DFT results

crystal & symmetry & case & functional & remark & result & lab value \\
\hline
V5O12 & #5 & - & r2SCAN+U & - & electron m* at 6° relative to the a axis 4.6 m_e; electron m* (∥ b) 5.2 m_e; electron effective mass at 6° from c* 10 m_e & - \\
cubic gallium arsenide & - & Si–Mg defect pair (Si_Ga–Mg_Ga) & HSE06 & - & net spin moment at charge 0 0 μB & - \\
cobalt sulfarsenide & #31 & H interstitial & r2SCAN with HSE06 band edges & - & trap level Et − Ev (1+/0) 0.80 eV; donor ionization energy (1+/0) 0.02 eV & - \\
crystalline W3Ta on amorphous Al2O3 & - & - & r2SCAN with HSE06 band edges & a learned potential made the glass; doubtful & Schottky barrier Φp 3.933 eV & - \\
CaMg5Ga2 & #71 & - & r²SCAN & - & PDOS(EF) of calcium 3d orbitals per eV per atom of Ca 0.40; PDOS(EF) of gallium 4s orbitals per eV per atom of Ga 0.032; PDOS(EF) of gallium 4p orbitals per eV per atom of Ga 0.60 & - \\
C8H9ClO2 & #62 & - & r2SCAN+rVV10 shifted to the HSE06 gap & - & refractive index na at 589 nm 1.75; b-axis refractive index at 589 nm 1.89; c-axis refractive index at 589 nm 1.74 & - \\
SrNi5P2 & #71 & - & r²SCAN & - & incompressibility K 119 GPa & - \\
MoMnFeZn & #216 & - & PBEsol+DMFT & - & maximum dynamically screened moment of a d shell in the paramagnetic state 0.986 μB; largest unscreened (instantaneous) d-shell local moment 2.175 μB; mass enhancement factor 1.803 & - \\
zinc metaborate & #15 & - & HSE06 & - & mean atomic volume 8 Å³ per atom & - \\
aragonite-type strontium carbonate & - & - & r²SCAN & - & bulk modulus K 65 GPa & bulk modulus = 59 GPa (strontianite (aragonite type), single crystal, 298 K, adiabatic, aggregate from single-crystal stiffnesses, Brillouin spectroscopy) \\
NiSiTe & #29 & - & r²SCAN & - & real part ε1 of the complex permittivity for 633 nm light 18; ε″(633 nm) 37 & - \\
Ag3ZnIn2 & #15 & - & r²SCAN & - & EFG tensor eigenvalue Vzz for Zn -3.36 ×10²¹ V/m²; asymmetry parameter of the electric field gradient at Zn 0.95; absolute value of eQV_zz/h at the zinc nucleus 9.91 MHz; highest Zn NQR frequency 2.64 MHz; EFG tensor eigenvalue Vzz for In 6.84 ×10²¹ V/m²; asymmetry parameter of the electric field gradient at In 0.55 & - \\